DFT results

crystal & symmetry & theory & centroid of the Ge-projected phonon DOS [cm-1] & centroid of the As-projected phonon DOS [cm-1] & centroid of the P-projected phonon DOS [cm-1] \\
\hline
GeAsP & C2 & r2SCAN+rVV10 & 194 & 167 & 285 \\